DFT results

crystal; space group; case; experimental value; functional; result
scheelite-type KReO4; -; -; density 4.68 g/cm³ (tetragonal); r²SCAN; "density 4.73 g/cm³; energy above competing phases -211 meV/atom; cohesive energy 5.35 eV/atom"
Ga6N3P2As; Pm; neutral Li interstitial, 24-atom cell; -; r²SCAN; density of states within about 0.4 eV of the Fermi level 0.119 states/eV per atom